First-principles data

DFT-PBEsol predicts that zincblende tin carbide (F-43m) has a volume of the conventional unit cell of 127.5 Å³ and a number of atoms in the cell of 8.

r2SCAN+U gives MnCrCl6 (C2) a volume of the conventional unit cell (Z = 2) of 387.5 Å³.

DFT (r2SCAN) gives CaSe2 (C2/c) a volume of the conventional unit cell (Z = 4) of 310.8 Å³.

DFT (r2SCAN) predicts that SrMn2As2 (I4/mmm) has a volume of the conventional unit cell of 218.3 Å³ and a number of atoms in the cell of 10.

MACE-MPA-0 (machine-learned potential) gives NbTi3O8 (Cmmm) a volume of the conventional unit cell (24 atoms) of 267.6 Å³ and a volume per atom of 11.15 Å³.

SevenNet-l3i5 (machine-learned potential) gives NaInSe2 (R-3m) a volume of the conventional unit cell (hexagonal axes, 12 atoms) of 297.4 Å³ and a volume per atom of 24.79 Å³.

DFT-PBEsol gives PbZnTe2 (P-4m2) a volume of the conventional unit cell of 143.3 Å³ and a number of atoms in the cell of 4.

DFT (LDA) gives CoVSe4 (Cmmm) a volume of the conventional unit cell (Z = 2) of 217.2 Å³.

DFT (r2SCAN) gives HgZn2Te3 (P3m1) a volume of the conventional unit cell (Z = 1) of 184.7 Å³.

HSE12s predicts that EuAg (Pnma) has a volume of the conventional unit cell (Z = 4) of 257.5 Å³.

r2SCAN+rVV10 predicts that Pb3SnTe4 (P4/mmm) has a volume of the conventional unit cell of 268.7 Å³, a number of atoms in the cell of 8 and a volume per atom of 33.59 Å³.

DFT (r2SCAN) predicts that In5GaP6 (C2/m) has a volume of the conventional unit cell of 494.4 Å³ and a number of formula units Z of 2.

DFT-PBE predicts that LaMgPd (P-62m) has a volume of the conventional unit cell (9 atoms) of 218.2 Å³.

rSCAN gives NaBa2O6I (Fm-3m) a volume of the conventional unit cell (40 atoms) of 575.0 Å³.

DFT (r2SCAN) gives Ti3Al7 (C2/m) a volume of the conventional unit cell of 313.0 Å³ and a number of atoms in the cell of 20.

r2SCAN+rVV10 predicts that LaPdAsO6 (P312) has a volume of the conventional unit cell of 114.3 Å³ and a number of atoms in the cell of 9.

hybrid DFT (HSE06) predicts that Ru3Ge (P6_3/mmc) has a volume of the conventional unit cell of 108.0 Å³ and a number of formula units Z of 2.

SevenNet-l3i5 (machine-learned potential) gives FeCoPd3 (R3m) a volume of the conventional unit cell (hexagonal axes) of 212.4 Å³ and a number of formula units Z of 3.

PBE+rVV10L predicts that Mo (Im-3m) has a volume of the conventional unit cell (2 atoms) of 31.32 Å³.

GFN1-xTB (tight binding) predicts that CuCl (copper(I) chloride) (Pm-3m) has a volume of the conventional unit cell of 31.31 Å³, a number of formula units Z of 1 and a volume per atom of 15.65 Å³.

PBE+U gives Sr3Ti2MnO9 (P63/mmc) a volume of the conventional unit cell of 369.9 Å³, a number of atoms in the cell of 30 and a volume per atom of 12.33 Å³.

hybrid DFT (HSE06) predicts that MgZn3SSe3 (Cm) has a volume of the conventional unit cell of 369.7 Å³ and a number of atoms in the cell of 16.

RPBE predicts that In (Fm-3m) has a volume of the conventional unit cell (4 atoms) of 114.1 Å³ and a volume per atom of 28.52 Å³.

DFT-PBEsol gives Ac4N2Se3 (C2/m) a volume of the conventional unit cell of 492.7 Å³, a number of formula units Z of 2 and a volume per atom of 27.37 Å³.

DFT (r2SCAN) gives NiAs-type cobalt monoantimonide a volume of the conventional unit cell (4 atoms) of 66.96 Å³.

DFT (r2SCAN) predicts that Ba2Pt2In (C2/c) has a volume of the conventional unit cell of 552.6 Å³ and a number of atoms in the cell of 20.

PET-MAD-S 1.6 (machine-learned potential) predicts that TiAs2 (titanium diarsenide) (Pnnm) has a volume of the conventional unit cell (Z = 8) of 414.7 Å³.

DFT-PBEsol predicts that TiGe (F-43m) has a volume of the conventional unit cell (8 atoms) of 191.1 Å³ and a volume per atom of 23.89 Å³.

DFT-PBEsol gives MgLaIrGe2 (I-4m2) a volume of the conventional unit cell of 191.9 Å³ and a number of atoms in the cell of 10.

r2SCAN+rVV10 gives K2NbSe3 (P63/mcm) a volume of the conventional unit cell (Z = 4) of 650.6 Å³ and a volume per atom of 27.11 Å³.

HSE06+D3(BJ) predicts that MgVBr4 (P2/m) has a volume of the conventional unit cell (Z = 1) of 149.5 Å³ and a volume per atom of 24.92 Å³.

DFT (r2SCAN) predicts that Mn8Ge (Fmmm) has a volume of the conventional unit cell (36 atoms) of 534.6 Å³.